Task: estimate the r²SCAN result for cubic TaZnBa$_{2}$O$_{6}$ (Fm$\bar{3}$m).
Answer: partial DOS of Ba 5d states at E$_{F}$ per eV and Ba atom 0.027, partial DOS of Zn 3d states at E$_{F}$ per eV and Zn atom 0.21, partial DOS of Ta 5d states at E$_{F}$ per eV and Ta atom 0.021 and partial DOS of O 2p states at E$_{F}$ per eV and O atom 0.76

Task: estimate the r²SCAN result for Ni2Al (Pnma).
Answer: partial DOS of Ni 3d states at E$_{F}$ per eV and Ni atom 0.70 and partial DOS of Al 3p states at E$_{F}$ per eV and Al atom 0.27

Q: What does r2SCAN+rVV10 give for trigonal La$_{3}$SbSe$_{2}$ (P$\bar{3}$m1)?
A: The partial DOS of La 5d states at E$_{F}$ per eV and La atom is 0.64, the partial DOS of La 4f states at E$_{F}$ per eV and La atom is 0.14, the partial DOS of Sb 5s states at E$_{F}$ per eV and Sb atom is 0.002, the partial DOS of Sb 5p states at E$_{F}$ per eV and Sb atom is 0.082 and the partial DOS of Se 4p states at E$_{F}$ per eV and Se atom is 0.054.

Q: What does r²SCAN give for hexagonal Zn$_{3}$Au$_{2}$Zr (P6/mmm)?
A: The partial DOS of Zr 4d states at E$_{F}$ per eV and Zr atom is 0.96, the partial DOS of Au 5d states at E$_{F}$ per eV and Au atom is 0.078 and the partial DOS of Zn 3d states at E$_{F}$ per eV and Zn atom is 0.006.

Task: estimate the r²SCAN result for beta-MoB$_{2}$ (R$\bar{3}$m).
Answer: partial DOS of Mo 4d states at E$_{F}$ per eV and Mo atom 0.74 and partial DOS of B 2p states at E$_{F}$ per eV and B atom 0.074

Q: What does r²SCAN give for tetragonal Al$_{2}$CuRh$_{4}$Ni (P4/mmm)?
A: The partial DOS of Ni 3d states at E$_{F}$ per eV and Ni atom is 0.41, the partial DOS of Rh 4d states at E$_{F}$ per eV and Rh atom is 0.59, the partial DOS of Cu 3d states at E$_{F}$ per eV and Cu atom is 0.38 and the partial DOS of Al 3p states at E$_{F}$ per eV and Al atom is 0.11.

Task: estimate the r²SCAN result for hexagonal Ir$_{3}$NpB$_{2}$ (P6/mmm).
Answer: partial DOS of Np 6d states at E$_{F}$ per eV and Np atom 0.14, partial DOS of Np 5f states at E$_{F}$ per eV and Np atom 0.35, partial DOS of Ir 5d states at E$_{F}$ per eV and Ir atom 0.39 and partial DOS of B 2p states at E$_{F}$ per eV and B atom 0.13

Task: estimate the r²SCAN result for orthorhombic Zn$_{3}$Hf$_{2}$ (Cmcm).
Answer: partial DOS of Hf 5d states at E$_{F}$ per eV and Hf atom 1.24 and partial DOS of Zn 3d states at E$_{F}$ per eV and Zn atom 0.023

Q: What does r2SCAN+rVV10 give for monoclinic BiGaSr$_{2}$As (P2$_{1}$/m)?
A: The partial DOS of As 4p states at E$_{F}$ per eV and As atom is 0.22.

Task: estimate the r2SCAN+rVV10 result for tetragonal Bi$_{4}$Pt$_{3}$PdSr$_{2}$ (P$\bar{4}$m2).
Answer: partial DOS of Sr 4d states at E$_{F}$ per eV and Sr atom 0.39, partial DOS of Pd 4d states at E$_{F}$ per eV and Pd atom 0.37, partial DOS of Pt 5d states at E$_{F}$ per eV and Pt atom 0.34, partial DOS of Bi 6s states at E$_{F}$ per eV and Bi atom 0.060 and partial DOS of Bi 6p states at E$_{F}$ per eV and Bi atom 0.51

Q: What does r²SCAN give for orthorhombic Ru$_{3}$HfSc$_{2}$Si$_{3}$ (Amm2)?
A: The partial DOS of Sc 3d states at E$_{F}$ per eV and Sc atom is 0.23, the partial DOS of Hf 5d states at E$_{F}$ per eV and Hf atom is 0.30, the partial DOS of Ru 4d states at E$_{F}$ per eV and Ru atom is 0.36 and the partial DOS of Si 3p states at E$_{F}$ per eV and Si atom is 0.11.

Task: estimate the r²SCAN result for orthorhombic Ir$_{5}$VTi$_{4}$ (Pmmm).
Answer: partial DOS of Ti 3d states at E$_{F}$ per eV and Ti atom 0.82, partial DOS of V 3d states at E$_{F}$ per eV and V atom 0.62 and partial DOS of Ir 5d states at E$_{F}$ per eV and Ir atom 0.22

Q: What does r²SCAN give for monoclinic Ti$_{3}$Se$_{4}$ (C2/m)?
A: The partial DOS of Ti 3d states at E$_{F}$ per eV and Ti atom is 0.82 and the partial DOS of Se 4p states at E$_{F}$ per eV and Se atom is 0.068.

Task: estimate the r²SCAN result for hexagonal La$_{3}$Ba$_{2}$Si$_{7}$ (P$\bar{6}$2m).
Answer: partial DOS of Ba 5d states at E$_{F}$ per eV and Ba atom 0.60, partial DOS of La 5d states at E$_{F}$ per eV and La atom 0.77, partial DOS of La 4f states at E$_{F}$ per eV and La atom 0.093 and partial DOS of Si 3p states at E$_{F}$ per eV and Si atom 0.21

Q: What does r²SCAN give for Nd3Ni6Si2 (Im-3m)?
A: The partial DOS of Nd 5d states at E$_{F}$ per eV and Nd atom is 0.25, the partial DOS of Ni 3d states at E$_{F}$ per eV and Ni atom is 0.41 and the partial DOS of Si 3p states at E$_{F}$ per eV and Si atom is 0.34.

Task: estimate the r²SCAN result for NdIrSi (P213).
Answer: partial DOS of Nd 5d states at E$_{F}$ per eV and Nd atom 0.31, partial DOS of Ir 5d states at E$_{F}$ per eV and Ir atom 0.21 and partial DOS of Si 3p states at E$_{F}$ per eV and Si atom 0.18

Task: estimate the r²SCAN result for Y3PdSn3 (C2/m).
Answer: partial DOS of Y 4d states at E$_{F}$ per eV and Y atom 0.65, partial DOS of Pd 4d states at E$_{F}$ per eV and Pd atom 0.19, partial DOS of Sn 5s states at E$_{F}$ per eV and Sn atom 0.012 and partial DOS of Sn 5p states at E$_{F}$ per eV and Sn atom 0.27

Task: estimate the r²SCAN result for monoclinic Ti$_{4}$AsTe$_{5}$ (C2/m).
Answer: partial DOS of Ti 3d states at E$_{F}$ per eV and Ti atom 0.88, partial DOS of As 4s states at E$_{F}$ per eV and As atom 0.003, partial DOS of As 4p states at E$_{F}$ per eV and As atom 0.026, partial DOS of Te 5s states at E$_{F}$ per eV and Te atom 0.005 and partial DOS of Te 5p states at E$_{F}$ per eV and Te atom 0.16

Task: estimate the r²SCAN result for tetragonal AlMnSc$_{2}$C (P4/mmm).
Answer: partial DOS of Sc 3d states at E$_{F}$ per eV and Sc atom 0.37, partial DOS of Mn 3d states at E$_{F}$ per eV and Mn atom 0.22, partial DOS of Al 3p states at E$_{F}$ per eV and Al atom 0.27 and partial DOS of C 2p states at E$_{F}$ per eV and C atom 0.015

Q: What does r2SCAN+rVV10 give for InZrSe2 (P-3m1)?
A: The partial DOS of In 5s states at E$_{F}$ per eV and In atom is 0.060, the partial DOS of In 5p states at E$_{F}$ per eV and In atom is 0.37, the partial DOS of Zr 4d states at E$_{F}$ per eV and Zr atom is 0.82 and the partial DOS of Se 4p states at E$_{F}$ per eV and Se atom is 0.080.

Task: estimate the r²SCAN result for orthorhombic Sc$_{2}$Y (Cmcm).
Answer: partial DOS of Y 4d states at E$_{F}$ per eV and Y atom 0.75 and partial DOS of Sc 3d states at E$_{F}$ per eV and Sc atom 0.81

Task: estimate the r²SCAN result for Ag2V3TeS6 (Amm2).
Answer: partial DOS of Ag 4d states at E$_{F}$ per eV and Ag atom 0.031, partial DOS of V 3d states at E$_{F}$ per eV and V atom 1.09, partial DOS of Te 5s states at E$_{F}$ per eV and Te atom 0.033, partial DOS of Te 5p states at E$_{F}$ per eV and Te atom 0.17 and partial DOS of S 3p states at E$_{F}$ per eV and S atom 0.085